First-principles data

LAK predicts that WSi (tungsten silicide) in No. 129 has a V/N of 14.3 Å³/atom.
r2SCAN with spin–orbit coupling gives electrons in BaIrP in P213 (remark: The undoped crystal's own electrons and holes change the coefficient by 10 μV/K or more up to 10²¹ per cm³ at 300 K, up to 10²¹ at 600 K and up to 10²¹ at 900 K, and the second set's often at heavier doping and lower temperature too. Those values, of which some even have their sign reversed, hang on the overlap, and on giving electrons and holes the same relaxation time. r2SCAN can close a real gap. HSE06 gives these bands no gap) a maximum power factor divided by relaxation time at 300 K of 0.018 ×10¹⁰ W/(m K² s), a maximum power factor divided by relaxation time at 600 K of 0.050 ×10¹⁰ W/(m K² s) and a maximum power factor divided by relaxation time at 900 K of 0.082 ×10¹⁰ W/(m K² s).
DFT-r2SCAN gives FeAu2 intermetallic in No. 139 a calculated band gap of 0.00 eV.
SevenNet-l3i5 (machine-learned potential) predicts that SrPtSn in P4/nmm has a lowest ω_opt(Γ) (< 0 if imaginary) of -34.32 1/cm.
DFT-r2SCAN gives Mg2Ag3 in Fdd2 a single-crystal elastic constant C44 of 38.8 GPa, a single-crystal elastic constant C55 of 30.6 GPa and a single-crystal elastic constant C66 of 14.0 GPa.
DFT-HSE06 gives PaCsH2Br8 in No. 2 a calculated band gap of 3.44 eV.
DFT-r2SCAN predicts that TbOsB4 (terbium osmium boride) in No. 55 has an electronic density of states N(E_F) with SO coupling of 0.14 per eV per atom.
WC gives NiAs-type SnPt (under biaxial strain of +1.6% in the (11-20) plane, other dimensions fixed) a lowest ω_opt(Γ) (< 0 if imaginary) of 66.61 1/cm.
HSE06 with spin–orbit coupling gives conduction-band electrons in CdC2O2N2H6I2 in No. 2 a S at carrier concentration 1e+18 cm⁻³ and T = 300 K of -613 uV/K, a S at carrier concentration 1e+19 cm⁻³ and T = 300 K of -415 uV/K, a S at carrier concentration 1e+20 cm⁻³ and T = 300 K of -221 uV/K and a S at carrier concentration 1e+21 cm⁻³ and T = 300 K of -61 uV/K.
r2SCAN+rVV10 gives BiAuTe (bismuth gold telluride) in No. 156 a partial DOS of Bi 6s states at E_F per eV and Bi atom of 0.026, a partial DOS of Bi 6p states at E_F per eV and Bi atom of 0.47, a partial DOS of Au 5d states at E_F per eV and Au atom of 0.091, a partial DOS of Te 5s states at E_F per eV and Te atom of 0.026 and a partial DOS of Te 5p states at E_F per eV and Te atom of 0.32.
r2SCAN+rVV10 with HSE06 band edges predicts that Cr incorporated on the Sb sublattice (Cr_Sb) in stibnite Sb2S3 (4c position, (x, y, z) = (0.35, 0.25, 0.96)) has a photoluminescence linewidth at 300 K for recombination of a valence-band hole with the defect in charge state -1 of 0.41 eV.
DFT-r2SCAN predicts that a neutral Al vacancy (V_Al) in CaAl2S4 (calcium aluminum sulfide) in No. 70 (Wyckoff position 32h (0.08, 0.3, 0.25), in the Al-rich limit) has an E_f of 6.13 eV.
DFT-r2SCAN gives Ba2IrPtGe (barium iridium platinum germanide) in No. 129 a V/N of 28.7 Å³/atom.
r2SCAN+rVV10 gives K3CeU2Te6 (potassium cerium uranium telluride) in No. 12 an effective mass of holes in the a direction of 2.0 mₑ and an effective hole mass parallel to b of 4.4 mₑ.
DFT-r2SCAN gives ZrCuSiAs-type MnLaAsO in No. 129 (at a temperature of 300 K) a κ_L along a in a single 100 nm grain of 8.7 W/(m·K), a lattice thermal conductivity κ_L of an individual 100 nm crystallite along the b axis of 8.7 W/(m·K) and a grain-interior phonon thermal conductivity parallel to c at 100 nm grain size of 2.2 W/(m·K).
r2SCAN with HSE06 band edges gives a K vacancy (V_K) in SrK2P4O12 in No. 82 (growth conditions giving the lowest defect formation energy) (remark: further charges may be stable) a ΔH_f (E_F = E_VBM + E_g/2) of -0.69 eV.
MS-PBEl predicts that Mg2YLu2In in P3m1 has a V/N of 25.7 Å³/atom.
DFT-r2SCAN predicts that MnFe6Al3 intermetallic in No. 11 has a V_zz at the Mn nucleus of 2.29 ×10²¹ V/m², a Mn quadrupolar asymmetry parameter η_Q of 0.50, an absolute value of the nuclear quadrupole coupling constant of manganese of 18.3 MHz and a max. NQR freq. (Mn) of 5.25 MHz.
SevenNet-l3i5 (machine-learned potential) gives Zr2SiGeO8 in No. 119 ((110) plane strained biaxially by -1%) a strain energy of 2.117 meV/atom and an average in-plane stress (σ_xx + σ_yy)/2 (tensile > 0) of -2.888 GPa.
DFT-r2SCAN predicts that B2 PdMn (remark: not the ground state) has a net spin moment of 2.28 Bohr magnetons per atom.
DFT-PBEsol gives La2Cu3MnGe4 (lanthanum copper manganese germanide) in No. 115 a density of states within about 0.4 eV of the Fermi energy of 0.440 states/eV per atom, a DOS spin polarization near E_F of -12.36 % and a highest spin moment of any atom of 3.345 Bohr magnetons.
As measured, WSrO4 (I41/a) has a = 5.416, c = 11.95 Å (scheelite). B3LYP gives tetragonal WSrO4 a cell parameter a of 5.498 Å and a c-axis lattice parameter of 12.133 Å.
DFT-r2SCAN predicts that EuNi9In2 in P4/mbm has a ΔE_f of -0.15 eV per atom.
r2SCAN+rVV10 predicts that K2S3 (potassium sulfide) in No. 36 has a K-projected ⟨ω_ph⟩ of 117 1/cm and a S-projected ⟨ω_ph⟩ of 210 1/cm.